First-principles data

| crystal | symmetry | system | method | remark | result |
|---|---|---|---|---|---|
| Ba2MgBi2 | Cmc21 | - | r2SCAN+rVV10 shifted to the HSE06 gap | - | calculated excess of the optical onset over the energy gap 0.15 eV; direct absorption edge (α = 10 μm⁻¹) 1.85 eV; α_direct at λ = 589 nm 21 per μm; theoretical maximum power conversion efficiency of a 0.5 μm thick solar cell from direct absorption 26.7 % |
| CoPt4Be | P4/mmm | - | r2SCAN | - | volume 13.3 A^3/atom |
| Ba3Lu2S6 | I4/mmm | - | PBEsol | - | frequency of the lowest Γ-point optical mode (negative values denote imaginary frequencies) 30.73 1/cm; average high-frequency dielectric constant 5.587; direction-averaged n(0) 2.364 |
| SrCdB2O5 | C2/c | - | r2SCAN | - | ∂E_g/∂p 40.6 meV/GPa; calculated ∂E_g/∂(ln V) -3.76 eV; calculated rate of change of the minimum vertical gap with the natural logarithm of volume -3.40 eV; bulk modulus B 92.7 GPa |
| Ba2CuZn | Amm2 | - | r2SCAN | - | CIE L* 82; CIE 1976 a* coordinate 1; CIE b* 12; CIE 1976 a,b chroma 12 |
| Cu9Al3Ge | P6_3/m | - | r2SCAN, from the optical spectrum | - | plasma frequency of the conduction electrons 6.07 eV |
| Sr2ZnH6 | I4/mmm | - | PBEsol | - | directionally averaged hole effective mass (harmonic mean) 0.247 m₀ |
| YSe/6H-SiC(000-1) metal-semiconductor junction | - | - | r2SCAN with HSE06 band edges | this method failed its lab check | n-type Schottky barrier 2.45 eV; p-type Schottky barrier 0.45 eV |
| NbW3Co3NiGe4 | Pm | - | r2SCAN | - | volume 13.4 A^3/atom |
| monoclinic strontium orthosilicate | - | Al_{Si} center | r2SCAN with HSE06 band edges | - | (0/−1) CTL above the VBM 1.37 eV; (0/−1) CTL below the CBM 4.97 eV |
| SrLaCuSe3 | Pnma | - | r2SCAN+rVV10 | - | energy above the convex hull 15 meV per atom; cohesive energy 4.90 eV atom⁻¹; ρ 5.63 g/cm³ |
| ZnO2 | Pa-3 | -1.5% uniaxial strain along [111] | PBEsol | - | calculated E_g (direct) 2.294 eV |